{"compound": "IrSF", "space_group": "P3m1, #156", "method": "r2SCAN+rVV10", "calculated energy band gap [eV]": 1.39}
{"compound": "Cs₂LaAgBr₆", "space_group": "Fm3̄m, #225", "method": "DFT-HSE06", "calculated energy band gap [eV]": 4.65}
{"compound": "Zn₂GeO₄", "space_group": "Imma, #74", "system": "keeping the Zn₂ZrO₄ lattice", "method": "HISS", "calculated energy band gap [eV]": 3.71, "experiment": "unstrained Zn2GeO4 (willemite, R-3): band gap 4.6 eV"}
{"compound": "Ag₅InTe₆", "space_group": "C2/m, #12", "method": "r2SCAN+rVV10", "calculated energy band gap [eV]": 0.00}